DFT results

With SOGGA, we obtain for n = 3 Ruddlesden-Popper Ba4Pb3O10 an average DOS within approximately ±0.4 eV of the Fermi level of 0.463 states/eV per atom.